Computed values

When CuSnBi (F-43m) is calculated with r2SCAN, the density ρ is 8.917 g/cm^3, the mean distance to the closest neighbouring atom is 2.871 Å, the length of lattice vector a is 6.630 Å and the average Cu-site bond length (8 nearest neighbors) is 2.871 Å.